Simulation summary

compound & space group & functional & remark & result \\
\hline
Bi$_2$CuAu$_2$Co & C2/m, monoclinic & PET-OMat-S (machine-learned potential) & - & unit cell volume (12 atoms) 243.3 Å³ \\
Be$_2$KBO$_3$F$_2$ & R$\bar{3}$c, rhombohedral & SevenNet-l3i5+D3(BJ) (machine-learned potential) & - & cell volume (hexagonal axes) 637.6 Å³; number of atoms in the cell 54 \\
TlAuO$_2$ & R$\bar{3}$m, rhombohedral & PW91 & - & unit-cell volume (hexagonal axes, 12 atoms) 180.3 Å³; volume per atom 15.03 Å³ \\
hexagonal FeGe & P6/mmm, hexagonal & TM & - & unit cell volume (Z = 3) 83.32 Å³ \\
Sc3Mg4Pd4 & Immm & r2SCAN meta-GGA & - & unit cell volume 419.8 Å³; number of formula units Z 2 \\
Ag4In5Ga & C2/m & r2SCAN meta-GGA & - & conventional cell volume 433.8 Å³; number of atoms in the cell 20; volume per atom 21.69 Å³ \\
Au$_4$Ca$_3$ & R$\bar{3}$, rhombohedral & DFT (PBE) & - & volume of the unit cell (hexagonal axes) 1001 Å³; number of atoms in the cell 42 \\
MgFe$_2$MnN & P4/mmm, tetragonal & r2SCAN meta-GGA & doubtful: it relaxed to a cell whose proportions differ from the given one's by over 8% & volume of the conventional unit cell (5 atoms) 60.27 Å³; volume per atom 12.05 Å³ \\
MgPb2HgTe4 & Pm & PET-OMat-S (machine-learned potential) & - & cell volume 299.7 Å³; number of atoms in the cell 8; volume per atom 37.46 Å³ \\
Sn$_4$GeSi$_3$ & P3m1, trigonal & DFT (PBEsol) & - & cell volume (8 atoms) 215.9 Å³ \\
WMgN$_2$ & R3m, rhombohedral & r2SCAN meta-GGA & - & unit cell volume (hexagonal axes) 117.4 Å³; number of formula units Z 3 \\
HfZr3O2 & C2/m & SevenNet-0 (machine-learned potential) & doubtful: it relaxed to a cell whose proportions differ from the given one's by over 8% & volume of the unit cell 389.5 Å³; number of formula units Z 4 \\
Bi$_4$Te$_3$SSe$_2$ & Pm, monoclinic & PBE+D3(BJ) & - & unit-cell volume 303.2 Å³; number of formula units Z 1 \\
rock-salt TiN & - & DFT-LDA & - & volume of the unit cell (Z = 4) 72.90 Å³ \\
ZrInAgTe$_4$ & P4$_1$22, tetragonal & r²SCAN+rVV10 & - & volume of the conventional unit cell (Z = 4) 883.1 Å³ \\
VTi$_3$Sr$_4$N$_8$ & P4mm, tetragonal & r2SCAN meta-GGA & - & conventional cell volume (Z = 1) 229.1 Å³; volume per atom 14.32 Å³ \\
BZrN2Cl & I-4m2 & r2SCAN meta-GGA & - & conventional cell volume (Z = 2) 137.1 Å³ \\
KGeBr$_3$ & R$\bar{3}$, rhombohedral & r²SCAN+rVV10 & - & conventional cell volume (hexagonal axes, Z = 6) 1070 Å³; volume per atom 35.65 Å³ \\
Y2PdAg & P4/mmm & PET-MAD-S 1.6 (machine-learned potential) & - & unit cell volume 90.71 Å³; number of atoms in the cell 4 \\
CuAlTe2 & I-42d & optB88-vdW & - & unit cell volume (Z = 4) 448.4 Å³; volume per atom 28.03 Å³ \\
In$_2$Al$_2$NPAs$_2$ & Amm2, orthorhombic & PET-OMAD-S (machine-learned potential) & - & cell volume V (32 atoms) 679.7 Å³ \\
AgSr$_2$As & R$\bar{3}$m, rhombohedral & DFT (PBEsol) & - & unit cell volume (hexagonal axes, Z = 3) 392.7 Å³; volume per atom 32.73 Å³ \\
SiNH$_6$F & R3m, rhombohedral & HSE06+D3 & - & unit cell volume (hexagonal axes, Z = 3) 274.8 Å³ \\
Ti$_3$S$_5$Te & P31m, trigonal & r²SCAN+rVV10 & - & volume of the unit cell (Z = 1) 189.4 Å³ \\
L10 PtPd & P4/mmm & TPSS & - & conventional cell volume (Z = 1) 30.12 Å³ \\
K6O2Se & P-31m & SevenNet-l3i5 (machine-learned potential) & - & cell volume (9 atoms) 285.2 Å³ \\
galena (PbS) & Fm$\bar{3}$m, cubic & PET-MAD-S 1.6 (machine-learned potential) & - & volume of the unit cell 214.2 Å³; number of formula units Z 4 \\
SiAs$_4$S$_4$ & I$\bar{4}$, tetragonal & r²SCAN+rVV10 & - & cell volume V (18 atoms) 446.4 Å³ \\
Al$_2$GaInP$_4$ & Amm2, orthorhombic & DFT-LDA & - & volume of the unit cell (16 atoms) 339.9 Å³ \\
BaS$_2$ & Cmce, orthorhombic & r²SCAN+D3(BJ) & - & cell volume (48 atoms) 1443 Å³; volume per atom 30.06 Å³ \\
H$_2$SO$_3$ & P1, triclinic & rev-vdW-DF2 & - & unit cell volume 130.3 Å³; number of formula units Z 2; volume per atom 10.85 Å³ \\
MgZnO2 & R-3m & DFT (PBEsol) & - & conventional cell volume (hexagonal axes, 12 atoms) 114.4 Å³ \\